DFT results

Compound, Symmetry, Theory, Remark, Result
Ti5CuSn3, P63/mcm, DFT-r2SCAN, -, total magnetic moment 2.38 μB/formula unit
HfIrAl, P-62m, DFT-r2SCAN, -, magnetic moment 0.00 μB per formula unit
ScOsO4, I41md, DFT-r2SCAN, -, magnetic moment per formula unit 0.00 μB
NbO2, P21/c, r2SCAN+D4, -, magnetic moment per formula unit 0.00 μB
Li8Mg4Hg3ZnP8, P-4, DFT-r2SCAN, -, magnetic moment 0.00 μB per formula unit
NbV3Mo, C2/m, DFT-r2SCAN, -, total magnetic moment per formula unit 0.3 μ_B
Pd2MnSi, Cmcm, DFT-r2SCAN, -, total magnetic moment 4.30 μB per formula unit
CoNiAl2, Cmcm, DFT (LDA), -, total magnetization 0.00 μB per formula unit
MgTiFeRu2Rh3B2, P2/m, DFT-r2SCAN, -, total spin moment 0.00 μB/formula unit
alpha-LiFePO4, -, vdW-DF2, in its own antiferromagnetic order, magnetic moment 0.00 μB per formula unit
NaFeO3, Pmc21, DFT-HSE06, -, net magnetic moment 0.00 μB per formula unit
LaMnF6, P21/c, r2SCAN+U, -, total magnetization 0.00 μB per formula unit
La2CrMoO6, R-3, DFT-r2SCAN, -, net moment 0.00 μB/formula unit
PrNiB, P4/nmm, DFT-r2SCAN, 4f moments left out, net moment 0.00 μB/formula unit
Cu2SnSiCl12, P-1, LDA+U, another spin order may be lower, net moment per formula unit 2.00 μB
MnCoGe, P63/mmc, DFT-PBE, -, magnetic moment per formula unit 2.77 μB
CuBe2WN3, R3m, DFT-r2SCAN, -, magnetic moment 0.00 μB per formula unit
Ca4Pu3TiN8, R-3m, DFT-r2SCAN, -, net moment 12.0 μB/formula unit
CsLiAl2Sb2, P3m1, DFT-r2SCAN, -, magnetic moment 0.00 μB/formula unit
chalcopyrite ZnSiAs2, -, HSE06+D3, -, magnetic moment 0.00 μB per formula unit
CsCe12O24, R-3, DFT-r2SCAN, the magnetic order is undecided, total spin moment 1.00 μB/formula unit
VRhGe, F-43m, r2SCAN+rVV10, -, total magnetic moment per formula unit 0.00 μ_B
TaVPt2Se8, P-1, DFT-HSE06, another spin order may be lower, net magnetic moment 2.00 μB/formula unit
Hf4ZrC4, I4/m, DFT-r2SCAN, -, total magnetic moment 0.00 μB/formula unit